First-principles data

Crystal; Space group; Method; Remark; Total magnetic moment [μB/formula unit]
monoclinic AgCrO₂; #10; GGA-PBEsol; -; 0.00
monoclinic Fe₃Ni₃C₂; #5; GGA-PBEsol; another spin order may be lower; 6.26
triclinic Mg₈Cd₁₅BeSe₁₆S₈; #1; HSEsol; -; 0.00
tetragonal Cu₃NbSe₄; #121; r²SCAN; -; 0.00
orthorhombic LiSnTeI; #25; r2SCAN+rVV10; -; 0.00
trigonal KAg₂SbS₄; #154; r2SCAN+rVV10; -; 0.00
hexagonal AcSc₁₄Te₁₅; #193; r2SCAN+rVV10; -; 0.00
hexagonal MnOs₃; #194; r²SCAN; -; 1.11
Ga4SnO8; C2/m; r2SCAN+rVV10; -; 0.00
chalcopyrite NaPN₂; #122; r²SCAN; -; 0.00
trigonal Ta₄Se₉; #156; r2SCAN+rVV10; the magnetic order is undecided; 0.59
cubic RbAg₇Br₁₂; #204; r2SCAN+rVV10; -; 1.16
tetragonal AgHg₂GaSe₄; #121; HSE06; -; 0.00
tetragonal VFe₆Ni₇; #123; GGA-PBEsol; another spin order may be lower; 18.72
orthorhombic FePt₂Ni; #65; GGA-PBE; -; 0.00
BeThN2; Cmc21; r2SCAN+rVV10; -; 0.00